Calculated properties

| crystal | space group | method | result |
|---|---|---|---|
| TiNb7N8 | Cmmm | PET-OMAD-S (machine-learned potential) | cell volume V 331.9 Å³; number of atoms in the cell 32 |
| bcc tungsten | - | r2SCAN | conventional cell volume 31.94 Å³; number of atoms in the cell 2 |
| Ca2PtGa3 | Cm | r2SCAN | unit cell volume (Z = 2) 246.7 Å³ |
| Mo3Mn8In | P-4m2 | r2SCAN | unit cell volume 172.3 Å³; number of atoms in the cell 12 |
| ZrIr2Zn | P4/mmm | r2SCAN | volume of the conventional unit cell (Z = 1) 62.02 Å³ |
| Zn2Al2S5 | P2_1 | r2SCAN | volume of the conventional unit cell 373.9 Å³; number of atoms in the cell 18 |
| TaNbMo | Imma | SevenNet-0 (machine-learned potential) | unit cell volume 218.9 Å³; number of formula units Z 4 |
| K6InAuS4 | R-3 | PET-OMat-S (machine-learned potential) | conventional cell volume (hexagonal axes) 1263 Å³; number of atoms in the cell 36 |
| ThScAu2InSn | I-4 | r2SCAN | unit cell volume (Z = 4) 602.9 Å³ |
| LiBO2 | P21/c | BLYP | unit cell volume (16 atoms) 161.3 Å³; volume per atom 10.08 Å³ |
| AgErS2 | R-3m | HSE06 | volume of the conventional unit cell (hexagonal axes) 255.9 Å³; number of formula units Z 3 |
| MgTi4C3N2 | R-3m | PBEsol | unit cell volume (hexagonal axes) 294.6 Å³; number of atoms in the cell 30 |
| silicon disulfide | Pa-3 | r2SCAN | unit cell volume (12 atoms) 187.4 Å³ |
| TaNb2Ru2N5 | P3m1 | SevenNet-l3i5 (machine-learned potential) | volume of the conventional unit cell 108.0 Å³; number of formula units Z 1; volume per atom 10.80 Å³ |
| La3Y3Nb2O14 | C2 | MACE-MPA-0 (machine-learned potential) | cell volume (Z = 2) 631.5 Å³ |
| Rb3AgSi4 | Pmmn | r2SCAN | cell volume V (16 atoms) 516.0 Å³ |